Simulation summary

## CrV3O6 in R3
PBE results
volume of the unit cell (hexagonal axes, 30 atoms): 300.4 Å³

## Pb2FeH6 in Fm-3m
HSE06 results
volume of the unit cell: 393.3 Å³
number of formula units Z: 4

## YScTaNbO8 in P2
MACE-MPA-0 (machine-learned potential) results
volume of the unit cell (Z = 1): 151.6 Å³

## hafnium zirconium titanium oxide (HfZrTi2O8) in Pmmm
r2SCAN results
volume of the unit cell: 139.2 Å³
number of formula units Z: 1

## VBe2 intermetallic in Fd-3m
r2SCAN results
volume of the unit cell: 231.6 Å³
number of atoms in the cell: 24
volume per atom: 9.650 Å³

## BaHgPb intermetallic in C2/m
r²SCAN+rVV10 results
volume of the unit cell (Z = 4): 389.5 Å³
volume per atom: 32.46 Å³

## gallium aluminum nitride (GaAl7N8) in Cm
PBEsol results
volume of the unit cell: 338.4 Å³
number of formula units Z: 2

## Hg4SSeTe2 in Amm2
Stillinger-Weber (force field) results
volume of the unit cell (16 atoms): 479.2 Å³

## Mn2Ga5 in P4/mbm
r2SCAN results
volume of the unit cell: 207.9 Å³
number of atoms in the cell: 14

## lithium aluminum gallium selenide (Li4Al3GaSe8) in I-4m2
PET-MAD-S 1.6 (machine-learned potential) results
volume of the unit cell: 735.2 Å³
number of atoms in the cell: 32
volume per atom: 22.98 Å³

## SrSnV2WO11 in Cc
r2SCAN results
volume of the unit cell: 935.0 Å³
number of atoms in the cell: 64
volume per atom: 14.61 Å³

## LaPS in Pnma
r²SCAN+rVV10 results
volume of the unit cell (24 atoms): 553.4 Å³

## TaNi7 intermetallic in P-6m2
r2SCAN results
volume of the unit cell: 90.08 Å³
number of atoms in the cell: 8

## Hg6S3SeTe2 in P3m1
PBEsol results
volume of the unit cell: 348.2 Å³
number of formula units Z: 1

## rubidium iridium hydride (Rb2IrH7) in C2/c
r2SCAN results
volume of the unit cell: 605.6 Å³
number of formula units Z: 4

## Pd2Cd5Cu intermetallic in Cmmm
vdW-DF3-opt1 results
volume of the unit cell: 274.8 Å³
number of formula units Z: 2

## sodium bismuth arsenide (Na6BiAs) in P4/mmm
LDA results
volume of the unit cell (8 atoms): 187.9 Å³

## Pd5Al in C2/m
PET-MAD-S 1.6 (machine-learned potential) results
volume of the unit cell (12 atoms): 175.7 Å³

## simple cubic Ge in Pm-3m
PET-MAD-S 1.6 (machine-learned potential) results
volume of the unit cell (1 atom): 19.13 Å³
volume per atom: 19.13 Å³

## barium gallium hydride (BaGa2H2) in P-3m1
r2SCAN results
volume of the unit cell: 87.47 Å³
number of atoms in the cell: 5

## copper niobium oxide (Cu3NbO4) in P-43m
MACE-MPA-0+D3(BJ) (machine-learned potential) results
volume of the unit cell: 137.6 Å³
number of formula units Z: 1

## tantalum niobium nitride (Ta5Nb3N8) in Amm2
TM results
volume of the unit cell (32 atoms): 339.3 Å³
volume per atom: 10.60 Å³

## Co5Ga8 intermetallic in I-43m
LDA results
volume of the unit cell (Z = 4): 626.1 Å³
volume per atom: 12.04 Å³

## Au2In2Se3S in Pm
PET-MAD-S 1.6+D3(BJ) (machine-learned potential) results
volume of the unit cell: 209.2 Å³
number of atoms in the cell: 8

## indium silicide (InSi6) in P-3m1
r2SCAN results
volume of the unit cell: 1641 Å³
number of formula units Z: 11
volume per atom: 21.31 Å³

## CdGe2Se2 in P-3m1
r²SCAN+rVV10 results
volume of the unit cell: 124.0 Å³
number of formula units Z: 1

## manganese nickel oxide (MnNi2O3) in P-3m1
PBE results
volume of the unit cell (Z = 1): 58.57 Å³

## FePO4 in Pnma
r2SCAN results
volume of the unit cell: 410.9 Å³
number of formula units Z: 4
volume per atom: 17.12 Å³

## magnesium zinc molybdenum oxide (MgZnMo2O8) in P2
PBEsol results
volume of the unit cell: 130.2 Å³
number of formula units Z: 1

## AgCuF3 in Pm-3m
r2SCAN results
remark: doubtful
volume of the unit cell: 61.25 Å³
number of formula units Z: 1

## RbLi2BN2 in I4/mmm
PET-OMAD-S+D3(BJ) (machine-learned potential) results
volume of the unit cell (12 atoms): 140.0 Å³

## lutetium gallium oxide (LuGaO3) in P6_3/mmc
PET-OMAD-S (machine-learned potential) results
volume of the unit cell: 119.2 Å³
number of formula units Z: 2